DFT results

Task: estimate the r²SCAN+rVV10 shifted to the HSE06 gap result for K3Tl3GeBr8 (R-3m).
Answer: refractive index at long wavelengths 1.91, electronic permittivity 3.66, refractive index at 589 nm 1.98, birefringence at long wavelengths 0.034, birefringence at 589 nm 0.040 and Abbe number 18

Task: estimate the r²SCAN+rVV10 result for C18H32CdN6O8 (C2).
Answer: shear modulus 5.0 GPa, Young's modulus 13.5 GPa, Poisson ratio 0.34, density 1.59 g/cm³, hydrostatic bulk modulus 13.8 GPa and universal anisotropy index 4.6

Q: What does r²SCAN + SOC give for BaCa2(PO4)2 (R-3, no. 148)?
A: The valence spin splitting is 0.00 meV, the valence spin splitting coefficient α is 0.00 eV Å, the conduction spin splitting is 0.00 meV and the conduction spin splitting coefficient α is 0.00 eV Å.

Q: What does r²SCAN+rVV10 give for CaAg3Cl6 (P-1, no. 2)?
A: The nearest neighbours (Ag–Cl) is 2.52 Å and the nearest neighbours (Ca–Cl) is 2.70 Å.

Q: What does r²SCAN give for Li2ZnBr4 (lithium tetrabromozincate) (Pnma, no. 62)?
A: The vibrational free energy (50 K) is 24 meV/atom, the vibrational free energy (100 K) is 18 meV/atom, the vibrational free energy (200 K) is -8 meV/atom, the vibrational free energy (298 K) is -45 meV/atom, the vibrational free energy (600 K) is -201 meV/atom and the vibrational free energy (1000 K) is -468 meV/atom.

Task: estimate the r²SCAN+rVV10 result for orthorhombic CrB(010) grown on cubic SrZrO3(100).
Answer: shortest distance across 2.02 Å and interface dipole 1.19 eV

Task: estimate the r²SCAN result for CrRuRhGe (F-43m).
Answer: largest spin moment within a sphere 2.95 μB

Task: estimate the r²SCAN+rVV10 with HSE06 band edges result for the orthorhombic CuTe(001)/monoclinic As2Se3(010) interface (remark: this method failed a lab check: a barrier's change between two metals on one substrate).
Answer: electron barrier 1.21 eV and hole barrier 0.76 eV

Q: What does r²SCAN+rVV10 with HSE06 band edges give for a Rb vacancy in Rb2(OH)Br (P2_1/m, no. 11) (on the 2e position, fractional coordinates 0.21, 0.25, 0.38) (remark: further charges may be stable)?
A: The zero phonon line (electron capture at charge 0) is 3.09 eV, the relaxation energy (electron capture at charge 0) is 1.12 eV, the mean phonon energy (electron capture at charge 0) is 48 meV, the lower bound on the Huang Rhys factor (electron capture at charge 0) is 23.5, the classical barrier to nonradiative capture (electron capture at charge 0) is 0.87 eV and the emission peak if radiative (electron capture at charge 0) is 1.97 eV.

Task: estimate the PET-OMAD-S (machine-learned potential) result for BeHg3S4 (I-42m, no. 121) (+0.5% (001) biaxial strain).
Answer: lowest optical phonon at the zone centre (negative if imaginary) 33.69 cm⁻¹

Q: What does r²SCAN+rVV10 give for C9H24Al2N2 (P2/c, no. 13)?
A: The electron effective mass is 0.78 m_e.

Task: estimate the r²SCAN result for Sc3CuAg2 (P4/mmm, no. 123).
Answer: reflectance (450 nm) 35 %, reflectance (550 nm) 34 %, reflectance (633 nm) 46 % and reflectance (650 nm) 48 %

Task: estimate the r²SCAN+rVV10 result for SrSn3I8 (R-3m).
Answer: energy above hull 7 meV/atom, cohesive energy 2.87 eV/atom, density 4.79 g/cm³ and formation energy with spin-orbit coupling -0.851 eV/atom

Q: What does HSE06 + SOC give for positive charge carriers (holes) in HgC4N2H4Br2 (C2/m, no. 12)?
A: The Seebeck coefficient at 600 K (doping 1e+18 per cm³) is 710 μV/K, the Seebeck coefficient at 600 K (doping 1e+19 per cm³) is 511 μV/K, the Seebeck coefficient at 600 K (doping 1e+20 per cm³) is 312 μV/K and the Seebeck coefficient at 600 K (doping 1e+21 per cm³) is 110 μV/K.

Q: What does r²SCANh give for Sr2In4O7N (P1, no. 1) (pair in the far arrangement)?
A: The calculated widest gap near the Fermi level is 1.959 eV, the calculated gap between filled and empty levels is 1.959 eV, the net spin moment of the cell is 2 μB and the largest spin moment on one atom is 0.766 μB.

Task: estimate the r²SCAN + SOC result for n-type carriers in SnSe2 (tin(IV) selenide) (Fd-3m, no. 227) (remark: The undoped crystal's own electrons and holes change the coefficient by 10 μV/K or more up to 10¹⁸ per cm³ at 600 K and up to 10¹⁹ at 900 K, and the second set's often at heavier doping and lower temperature too. Those values hang on the gap, and on giving electrons and holes the same relaxation time. r2SCAN usually makes a gap too narrow. HSE06 gives these bands a gap of 0.92 eV).
Answer: Seebeck coefficient at 300 K (doping 1e+18 per cm³) -457 μV/K, Seebeck coefficient at 300 K (doping 1e+19 per cm³) -266 μV/K, Seebeck coefficient at 300 K (doping 1e+20 per cm³) -102 μV/K and Seebeck coefficient at 300 K (doping 1e+21 per cm³) -24 μV/K

Q: What does HSE06 give for CsTbSiS4 (P2_12_12_1, no. 19)?
A: The electronic permittivity is 4.22, the refractive index is 2.05, the birefringence is 0.192, the reflectance below the gap is 0.119 and the electronic polarisability is 22.9 Å³ per formula unit.

Q: What does r²SCAN give for Pd5Au4Bi (P4/mmm, no. 123) (remark: elastically unstable)?
A: The density is 14.8 g/cm³.

Task: estimate the HSE06 result for 21R hexagonal perovskite Ba7Ca2Mn5O20.
Answer: calculated band gap 2.60 eV

Task: estimate the r²SCAN+rVV10 result for SnSb2F8 (C2/m) (remark: has imaginary modes).
Answer: most imaginary phonon frequency -83 cm-1, highest phonon frequency 551 cm-1 and highest longitudinal phonon frequency at gamma 546 cm-1

Task: estimate the r²SCAN result for YNi2Zn9 (I4_1/amd, no. 141).
Answer: plasma frequency 3.12 eV, rms Fermi velocity 3.05 ×10⁵ m/s, resistivity times mean free path 17.5 ×10⁻¹⁶ Ω m², lowest plasma frequency 2.92 eV, highest plasma frequency 3.22 eV and resistivity times mean free path along best axis 16.7 ×10⁻¹⁶ Ω m²

Q: What does r²SCAN give for CaCuBi (F-43m)?
A: The density of states within about 0.2 eV of the Fermi level is 0.038 states/eV per atom and the energy relative to the P63/mmc structure is 16.07 meV/atom.

Q: What does r²SCAN+rVV10 give for NH4VO2(SO4)·3H2O (P2_1, no. 4)?
A: The distance to the next valence band is 0.00 eV.

Task: estimate the r²SCAN result for NiPtF6 (R-3, no. 148) (+1.5% (10-10) biaxial strain).
Answer: largest spin moment on one atom 1.737 μB, energy relative to the unstrained cell 1.642 meV/atom and mean in-plane stress, positive in tension 1.478 GPa

Task: estimate the r²SCAN result for Rb2Rh3S4 (Fmmm, no. 69).
Answer: electron mass (along a) 2.1 m_e and electron mass (along b) 3.8 m_e

Q: What does r²SCAN give for KCuZrF7 (Cmcm, no. 63)?
A: The magnetic moment is 0.00 μB/atom.

Task: estimate the r²SCAN result for ErNi2Al3 (P6/mmm, no. 191).
Answer: mean Bader basin volume (Er) 15.8 Å³, mean Bader basin volume (Ni) 23.0 Å³ and mean Bader basin volume (Al) 10.3 Å³

Task: estimate the r²SCAN result for Mg8Sn3Ge (Pm-3m).
Answer: field gradient Vzz (Mg) 0.033 ×10²¹ V/m², field gradient's asymmetry (Mg) 0.00, quadrupole coupling size (Mg) 0.156 MHz, highest NQR line (Mg) 0.047 MHz, field gradient Vzz (Sn) -2.81 ×10²¹ V/m² and field gradient's asymmetry (Sn) 0.00

Q: What does r²SCAN+rVV10 shifted to the HSE06 gap give for Tl3U2NpTe6 (C2/m, no. 12)?
A: The refractive index at 589 nm (at 3° from a) is 2.67, the refractive index at 589 nm (along b) is 2.93 and the refractive index at 589 nm (nearly perpendicular to the ab plane) is 3.30.

Task: estimate the r²SCAN+rVV10 result for α-arsenic(III) telluride(401).
Answer: surface energy 0.23 J/m2

Q: What does r²SCAN give for Pd4Pt4Te (I4/mmm, no. 139)?
A: The field gradient Vzz (Pd) is -3.92 ×10²¹ V/m², the quadrupole coupling size (Pd) is 62.6 MHz, the highest NQR line (Pd) is 18.6 MHz, the field gradient Vzz (Te) is -2.87 ×10²¹ V/m² and the field gradient's asymmetry (Te) is 0.00.

Task: estimate the r²SCAN result for Ag2Mn2InS6 (C2/m, no. 12).
Answer: electrons per atom (filled shells, Ag 4d) 9.8, band centre from the Fermi level (filled shells, Ag 4d) -3.70 eV, electrons per atom (filled shells, Mn 3d) 5.2, band centre from the Fermi level (filled shells, Mn 3d) -3.61 eV, electrons per atom (filled shells, In 5s) 0.9 and band centre from the Fermi level (filled shells, In 5s) -6.92 eV